Computed values

* Mn2Ga3 (P4/m): r2SCAN, harmonic edge wavenumber ratio ν_high/ν_low for the first gap in the r2SCAN lattice vibration spectrum (1 in the absence of a gap) 1, r2SCAN-calculated energy of zero-point motion 29.5 meV per atom, harmonic vibrational entropy at 298 K from r2SCAN 168.0 J/(mol K)
* LaCo (Cmcm): PBEsol+DMFT Sommerfeld parameter γ 19.750 mJ/(mol K²)
* InMn₂Hf₃ (Cmmm): PBEsol+DMFT Sommerfeld parameter γ 16.344 mJ/(mol K²)
* ZnZr₄Sc₅ (P4/mmm): r2SCAN convex hull distance ΔE_hull 56 meV per atom, energy of cohesion 4.48 eV atom⁻¹, DOS at the Fermi level 1.02 per eV per atom, γ_band 24.0 mJ/(mol K²), crystal density 4.79 g/cm^3
* ZnCuHf₄ (P4/mmm): r2SCAN convex hull distance ΔE_hull 2 meV per atom, energy of cohesion 5.31 eV atom⁻¹, DOS at the Fermi level 0.57 per eV per atom, γ_band 8.04 mJ/(mol K²), crystal density 12.25 g/cm^3, E_form (SOC) -0.178 eV atom⁻¹
* Al₃Pd₂Ca₃ (Pnma): r2SCAN convex hull distance ΔE_hull 52 meV per atom, energy of cohesion 3.76 eV atom⁻¹, DOS at the Fermi level 0.48 per eV per atom, γ_band 8.96 mJ/(mol K²), crystal density 3.79 g/cm^3
* IrLi₅O₅ (C2/m): r2SCAN convex hull distance ΔE_hull 24 meV per atom, energy of cohesion 4.38 eV atom⁻¹, DOS at the Fermi level 0.09 per eV per atom, γ_band 2.2 mJ/(mol K²), crystal density 4.99 g/cm^3, E_form (SOC) -1.735 eV atom⁻¹
* Cr₈MoTa₃ (P3m1): r2SCAN convex hull distance ΔE_hull 179 meV per atom, energy of cohesion 4.65 eV atom⁻¹, DOS at the Fermi level 1.00 per eV per atom, γ_band 28.2 mJ/(mol K²), crystal density 10.82 g/cm^3, E_form (SOC) 0.133 eV atom⁻¹
* Nb₂TaSc₃C₆ (C2/m): r2SCAN convex hull distance ΔE_hull 1 meV per atom, energy of cohesion 7.32 eV atom⁻¹, DOS at the Fermi level 0.13 per eV per atom, γ_band 3.6 mJ/(mol K²), crystal density 6.76 g/cm^3, E_form (SOC) -0.773 eV atom⁻¹
* Ag₇Ni₃ (C2/m): PBEsol+DMFT Sommerfeld parameter γ 26.41 mJ/(mol K²)
* CuMg₃Sc₄ (P4/mmm): r2SCAN convex hull distance ΔE_hull 19 meV per atom, energy of cohesion 3.22 eV atom⁻¹, DOS at the Fermi level 0.77 per eV per atom, γ_band 14.48 mJ/(mol K²), crystal density 3.00 g/cm^3
* Co₃Ru₂Mn (C2/m): PBEsol+DMFT Sommerfeld parameter γ 32.724 mJ/(mol K²)
* Ga₂Ni₄CdMg (Cmmm): PBEsol+DMFT Sommerfeld parameter γ 12.728 mJ/(mol K²)
* BiSn₂Pt₃Hf₂Lu (C222₁): r2SCAN, harmonic edge wavenumber ratio ν_high/ν_low for the first gap in the r2SCAN lattice vibration spectrum (1 in the absence of a gap) 1, r2SCAN-calculated energy of zero-point motion 23.3 meV per atom, harmonic vibrational entropy at 298 K from r2SCAN 354.6 J/(mol K)
* nickel pyrovanadate (Ni2V2O7) (C2/m): r2SCAN+U S_vib(50 K) 13 J/(mol K), S_vib(100 K) 53 J/(mol K), S_vib(200 K) 141 J/(mol K), S_vib(298 K) 216 J/(mol K), S_vib(600 K) 376 J/(mol K), S_vib(1000 K) 508 J/(mol K)
* Al₃PtSr₃Ge₂ (P6̄2m): r2SCAN convex hull distance ΔE_hull 119 meV per atom, energy of cohesion 3.95 eV atom⁻¹, DOS at the Fermi level 0.38 per eV per atom, γ_band 8.01 mJ/(mol K²), crystal density 5.52 g/cm^3, E_form (SOC) -0.653 eV atom⁻¹
* Ru₂Y₂Ge (C2/c): r2SCAN convex hull distance ΔE_hull 60 meV per atom, energy of cohesion 5.51 eV atom⁻¹, DOS at the Fermi level 0.21 per eV per atom, γ_band 2.45 mJ/(mol K²), crystal density 7.49 g/cm^3
* Ti₂CaO₅ (C2/c): a learned potential, harmonic, on a structure that the potential relaxed and DFT didn't upper-to-lower edge frequency ratio of the lowest phonon band gap (machine-learning potential, 1 if no gap) 1, ZPE (MLIP) 71.5 meV per atom, harmonic lattice entropy at 298 K from ML force field phonons 132.8 J/(mol K)
* Ir₂CuO₆ (P4₂/mnm): r2SCAN+U convex hull distance ΔE_hull 0.0 meV per atom, DOS at the Fermi level 0.36 per eV per atom, γ_band 7.56 mJ/(mol K²), crystal density 9.67 g/cm^3, E_form (SOC) -0.928 eV atom⁻¹
* Bi₅Rh₃Ce₂ (Cmc2₁): r2SCAN convex hull distance ΔE_hull 58 meV per atom, energy of cohesion 4.12 eV atom⁻¹, DOS at the Fermi level 0.45 per eV per atom, γ_band 10.7 mJ/(mol K²), crystal density 11.11 g/cm^3
* YInSn2 (P4/mmm): r2SCAN convex hull distance ΔE_hull 36 meV per atom, energy of cohesion 3.72 eV atom⁻¹, DOS at the Fermi level 0.42 per eV per atom, γ_band 4.00 mJ/(mol K²), crystal density 7.19 g/cm^3, E_form (SOC) -0.461 eV atom⁻¹
* SnPtS (Pca2₁): r2SCAN, quasi-harmonic to first order, at constant pressure, with the electrons' part, if any CP (r²SCAN, T = 300 K) 69.9 J/(mol K)
* Au₄AgPd₄ (I4/mmm): r2SCAN convex hull distance ΔE_hull 13 meV per atom, energy of cohesion 3.76 eV atom⁻¹, DOS at the Fermi level 0.46 per eV per atom, γ_band 9.72 mJ/(mol K²), crystal density 14.99 g/cm^3, E_form (SOC) -0.109 eV atom⁻¹
* Cr₂Ag₂SbS₆ (C2/m): r2SCAN S_vib(50 K) 51 J/(mol K), S_vib(100 K) 120 J/(mol K), S_vib(200 K) 246 J/(mol K), S_vib(298 K) 341 J/(mol K), S_vib(600 K) 521 J/(mol K), S_vib(1000 K) 660 J/(mol K)
* AlB2-type titanium diboride (TiB2): PBEsol+DMFT Sommerfeld parameter γ 1.020 mJ/(mol K²) [expt.: Sommerfeld coefficient = 1.401 mJ/(mol K²)]
* Ni₂Ba₃Sb₄ (C2/m): r2SCAN+rVV10 convex hull distance ΔE_hull 114 meV per atom, energy of cohesion 3.85 eV atom⁻¹, DOS at the Fermi level 0.50 per eV per atom, γ_band 10.71 mJ/(mol K²), crystal density 5.93 g/cm^3, E_form (SOC) -0.775 eV atom⁻¹
* ZnNb₄ (Fmmm): r2SCAN convex hull distance ΔE_hull 48 meV per atom, energy of cohesion 5.47 eV atom⁻¹, DOS at the Fermi level 0.82 per eV per atom, γ_band 9.65 mJ/(mol K²), crystal density 8.39 g/cm^3
* Mn₆ScP₄ (P6̄m2): r2SCAN convex hull distance ΔE_hull 24 meV per atom, energy of cohesion 4.10 eV atom⁻¹, DOS at the Fermi level 0.41 per eV per atom, γ_band 10.6 mJ/(mol K²), crystal density 5.79 g/cm^3
* RuNbWV (F4̄3m): PBEsol lowest zone-centre optic mode frequency (negative when imaginary) 166.8 cm^-1, mean coefficient of linear thermal expansion at room temperature 6.196 ×10⁻⁶ K⁻¹, overall Grueneisen parameter (T = 300 K) 1.827, isobaric heat capacity at room temperature 95.68 J/(mol K), entropy at 298.15 K 120.24 J/(mol K)
* IrSrGeSi₂ (I4mm): r2SCAN convex hull distance ΔE_hull 32 meV per atom, energy of cohesion 5.06 eV atom⁻¹, DOS at the Fermi level 0.35 per eV per atom, γ_band 4.15 mJ/(mol K²), crystal density 7.20 g/cm^3, E_form (SOC) -0.628 eV atom⁻¹
* Ni₅HfAs (P4/mmm): r2SCAN convex hull distance ΔE_hull 53 meV per atom, energy of cohesion 5.00 eV atom⁻¹, DOS at the Fermi level 0.54 per eV per atom, γ_band 8.96 mJ/(mol K²), crystal density 10.04 g/cm^3, E_form (SOC) -0.356 eV atom⁻¹
* Zr3C2Bi (P63/mmc): r2SCAN convex hull distance ΔE_hull 0.0 meV per atom, energy of cohesion 6.62 eV atom⁻¹, DOS at the Fermi level 0.32 per eV per atom, γ_band 4.50 mJ/(mol K²), crystal density 8.33 g/cm^3, E_form (SOC) -0.847 eV atom⁻¹